Simulation summary

When ErTiGe (P4/nmm) is calculated with r²SCAN, the shear modulus is 62 GPa and the Young's modulus is 154 GPa.

We ran r2SCAN+rVV10 on Co3CuGa4 (P4/mmm) and found that its shear modulus is 75 GPa and its Young's modulus is 196 GPa.

We ran r²SCAN on RbSnIO6 (P6322) and found that its shear modulus is 24.7 GPa, its Young's modulus is 64.2 GPa, its Poisson ratio is 0.30, its density is 4.60 g/cm³, its hydrostatic bulk modulus is 39.9 GPa and its universal anisotropy index is 2.5.

We ran r²SCAN on Cu6CdO8 (Fm-3m) and found that its shear modulus is 44 GPa and its Young's modulus is 119 GPa.

We ran r²SCAN on YRu2SiP (I4mm) and found that its shear modulus is 107 GPa, its Young's modulus is 266 GPa, its Poisson ratio is 0.24, its density is 7.27 g/cm³, its hydrostatic bulk modulus is 170 GPa and its universal anisotropy index is 0.17.

We ran r²SCAN on MnCoAs (P-62m) and found that its shear modulus is 62.5 GPa, its Young's modulus is 162 GPa, its Poisson ratio is 0.30, its density is 7.95 g/cm³, its hydrostatic bulk modulus is 133 GPa and its universal anisotropy index is 0.09.

When MgNi7P2 (I4/mmm) is calculated with r²SCAN, the shear modulus is 79.7 GPa, the Young's modulus is 208 GPa, the Poisson ratio is 0.31, the density is 7.07 g/cm³, the hydrostatic bulk modulus is 178 GPa and the universal anisotropy index is 0.07.

We ran r²SCAN on Ag6SeSF2 (P1) and found that its shear modulus is 7.5 GPa, its Young's modulus is 21.4 GPa, its Poisson ratio is 0.42, its density is 7.07 g/cm³, its hydrostatic bulk modulus is 43.4 GPa and its universal anisotropy index is 3.6.

When CaCu2Zn10 (Fmmm) is calculated with r²SCAN, the shear modulus is 37.3 GPa, the Young's modulus is 98.1 GPa, the Poisson ratio is 0.32, the density is 7.06 g/cm³, the hydrostatic bulk modulus is 89.0 GPa and the universal anisotropy index is 0.69.

When LaNi2GeN (Cmcm) is calculated with r²SCAN, the shear modulus is 73.6 GPa, the Young's modulus is 189 GPa, the Poisson ratio is 0.29, the density is 7.80 g/cm³, the hydrostatic bulk modulus is 148 GPa and the universal anisotropy index is 0.34.

We ran r²SCAN on Sc8RhCu2 (C2/m) and found that its shear modulus is 36.3 GPa, its Young's modulus is 94.4 GPa, its Poisson ratio is 0.30, its density is 4.39 g/cm³, its hydrostatic bulk modulus is 78.8 GPa and its universal anisotropy index is 0.51.

We ran r²SCAN on Sc2N (R-3m) and found that its shear modulus is 56.1 GPa, its Young's modulus is 143 GPa, its Poisson ratio is 0.27, its density is 3.60 g/cm³, its hydrostatic bulk modulus is 104 GPa and its universal anisotropy index is 2.8.